{"compound": "MgMnF₆", "space_group": "R3̄", "system": "gap: G0W0, wavelength: 248, period: 100, width: 30, height: 150", "method": "r2SCAN+U with the gap of VASP's G0W0@r2SCAN, with independent particles", "film's refractive index n at 248 nm": 1.65, "film's extinction coefficient k at 248 nm": 0.00}